Task: estimate the r²SCAN result for Ti3Te3S (space group P21/m).
Answer: distance between the nearest titanium and sulfur atoms 2.40 Å and distance between the nearest titanium and tellurium atoms 2.70 Å

Q: What does r²SCAN give for La3Pt4In2Ge2 (space group P-3m1)?
A: The distance between the nearest platinum and germanium atoms is 2.59 Å, the distance between the nearest platinum and indium atoms is 2.75 Å and the distance between the nearest lanthanum and platinum atoms is 3.02 Å.

Q: What does r²SCAN+rVV10 give for BaCuNpSe4 (space group P21/m)?
A: The distance between the nearest copper and selenium atoms is 2.36 Å, the distance between the nearest neptunium and selenium atoms is 2.85 Å and the distance between the nearest barium and selenium atoms is 3.18 Å.

Task: estimate the r²SCAN result for As3C3Nb2Ta4 (space group No. 15).
Answer: distance between the nearest tantalum and carbon atoms 2.21 Å, distance between the nearest niobium and carbon atoms 2.25 Å and distance between the nearest niobium and arsenic atoms 2.65 Å

Task: estimate the r²SCAN result for Cd3F12Na5 (space group No. 189).
Answer: distance between the nearest cadmium and fluorine atoms 2.13 Å and distance between the nearest sodium and fluorine atoms 2.23 Å

Task: estimate the r²SCAN result for In5Mn2Ti4 (space group No. 10).
Answer: distance between the nearest titanium and manganese atoms 2.59 Å, distance between the nearest manganese and indium atoms 2.77 Å and distance between the nearest titanium and indium atoms 2.96 Å

Task: estimate the r²SCAN result for YAuPb (space group F-43m).
Answer: distance between the nearest gold and lead atoms 2.94 Å and distance between the nearest yttrium and gold atoms 2.94 Å

Q: What does r²SCAN give for Hg2LiN2O6 (space group No. 12)?
A: The distance between the nearest nitrogen and oxygen atoms is 1.23 Å, the distance between the nearest lithium and oxygen atoms is 2.08 Å and the nearest-neighbour spacing d(Hg–Hg) is 2.75 Å.

Q: What does r²SCAN give for PPd2SiYb (space group No. 107)?
A: The distance between the nearest silicon and phosphorus atoms is 2.22 Å, the distance between the nearest palladium and silicon atoms is 2.43 Å and the distance between the nearest ytterbium and phosphorus atoms is 3.07 Å.

Q: What does r²SCAN give for CaCuSiO4·H2O (space group P21/c)?
A: The distance between the nearest hydrogen and oxygen atoms is 0.98 Å, the distance between the nearest silicon and oxygen atoms is 1.62 Å, the distance between the nearest copper and oxygen atoms is 1.91 Å and the distance between the nearest calcium and oxygen atoms is 2.32 Å.

Q: What does r²SCAN+rVV10 give for DyFr2I6Li (space group No. 225)?
A: The distance between the nearest lithium and iodine atoms is 2.95 Å, the distance between the nearest dysprosium and iodine atoms is 3.00 Å and the distance between the nearest francium and iodine atoms is 4.20 Å.

Q: What does r²SCAN give for InPd4Pt4 (space group No. 139)?
A: The nearest-neighbour spacing d(Pt–Pt) is 2.77 Å, the nearest-neighbour spacing d(Pd–Pd) is 2.78 Å and the distance between the nearest palladium and indium atoms is 2.79 Å.

Q: What does r²SCAN+U give for Mg2O4V (space group No. 141)?
A: The distance between the nearest vanadium and oxygen atoms is 1.82 Å and the distance between the nearest magnesium and oxygen atoms is 2.07 Å.

Task: estimate the r²SCAN result for Au2Cu (space group No. 12).
Answer: nearest-neighbour spacing d(Cu–Cu) 2.57 Å and distance between the nearest copper and gold atoms 2.65 Å

Task: estimate the r²SCAN result for Li2PuS4Tl2 (space group No. 12).
Answer: distance between the nearest lithium and sulfur atoms 2.41 Å, distance between the nearest plutonium and sulfur atoms 2.71 Å and distance between the nearest thallium and sulfur atoms 3.26 Å

Task: estimate the r²SCAN+U result for O6SrW2 (space group No. 12).
Answer: distance between the nearest tungsten and oxygen atoms 1.89 Å and distance between the nearest strontium and oxygen atoms 2.54 Å

Task: estimate the r²SCAN result for Ca2Ir2Sn3 (space group C2/m).
Answer: distance between the nearest iridium and tin atoms 2.69 Å and distance between the nearest calcium and iridium atoms 3.00 Å

Task: estimate the r²SCAN result for Ga2MnPt2Ti (space group No. 164).
Answer: distance between the nearest platinum and gallium atoms 2.52 Å and distance between the nearest titanium and manganese atoms 2.75 Å

Task: estimate the r²SCAN result for CrGa2MgRh4 (space group No. 123).
Answer: distance between the nearest chromium and rhodium atoms 2.59 Å, distance between the nearest rhodium and gallium atoms 2.59 Å and distance between the nearest magnesium and rhodium atoms 2.63 Å

Q: What does r²SCAN give for Ca2Pt3Y (space group No. 65)?
A: The distance between the nearest yttrium and platinum atoms is 2.92 Å and the distance between the nearest calcium and platinum atoms is 2.99 Å.

Q: What does r²SCAN give for Ca2LaAg (space group P4mm)?
A: The distance between the nearest calcium and silver atoms is 3.20 Å, the distance between the nearest lanthanum and silver atoms is 3.28 Å and the nearest-neighbour spacing d(Ca–Ca) is 3.78 Å.

Q: What does r²SCAN give for Heusler Fe2SiV?
A: The distance between the nearest iron and silicon atoms is 2.44 Å and the distance between the nearest iron and vanadium atoms is 2.44 Å.

Task: estimate the r²SCAN+rVV10 result for Cl3IPdRb2 (space group No. 38).
Answer: distance between the nearest palladium and chlorine atoms 2.32 Å, distance between the nearest palladium and iodine atoms 2.60 Å and distance between the nearest rubidium and chlorine atoms 3.30 Å

Task: estimate the r²SCAN result for La2Mg3Y (space group No. 123).
Answer: distance between the nearest yttrium and magnesium atoms 3.30 Å and distance between the nearest lanthanum and magnesium atoms 3.43 Å

Task: estimate the r²SCAN result for B9CsH14 (space group No. 2).
Answer: distance between the nearest boron and hydrogen atoms 1.19 Å and distance between the nearest cesium and hydrogen atoms 2.87 Å

Q: What does r²SCAN give for H7K4O18P4Ru2 (space group No. 14)?
A: The distance between the nearest hydrogen and oxygen atoms is 0.98 Å, the distance between the nearest phosphorus and oxygen atoms is 1.49 Å, the distance between the nearest ruthenium and oxygen atoms is 2.03 Å and the distance between the nearest potassium and oxygen atoms is 2.73 Å.

Task: estimate the r²SCAN result for Rh7Sn6Zr4 (space group No. 229).
Answer: distance between the nearest rhodium and tin atoms 2.67 Å and distance between the nearest zirconium and rhodium atoms 3.02 Å

Q: What does r²SCAN give for AuLa2Pt3Sn4 (space group No. 115)?
A: The distance between the nearest platinum and tin atoms is 2.61 Å, the distance between the nearest gold and tin atoms is 2.72 Å and the distance between the nearest lanthanum and platinum atoms is 3.49 Å.

Q: What does r²SCAN+rVV10 give for RbScCl4 (space group Pbcn)?
A: The distance between the nearest scandium and chlorine atoms is 2.40 Å and the distance between the nearest rubidium and chlorine atoms is 3.21 Å.

Task: estimate the r²SCAN result for Ca2MoO6Zn (space group No. 146).
Answer: distance between the nearest molybdenum and oxygen atoms 1.87 Å, distance between the nearest zinc and oxygen atoms 2.01 Å and distance between the nearest calcium and oxygen atoms 2.30 Å

Task: estimate the r²SCAN+rVV10 result for C12H22O6Zn (space group No. 2).
Answer: distance between the nearest hydrogen and oxygen atoms 0.99 Å, distance between the nearest hydrogen and carbon atoms 1.08 Å, distance between the nearest carbon and oxygen atoms 1.26 Å and distance between the nearest zinc and oxygen atoms 2.03 Å

Q: What does r²SCAN give for Ga3La2Pd4Sb (space group No. 115)?
A: The distance between the nearest palladium and gallium atoms is 2.49 Å, the distance between the nearest palladium and antimony atoms is 2.64 Å and the distance between the nearest lanthanum and palladium atoms is 3.33 Å.